## Ir4In3GaB2 (C2), (010) surface
BEEF-vdW, on RPBE's structures results
BEEF-vdW hydrogen adsorption energy E_ads: -0.11 eV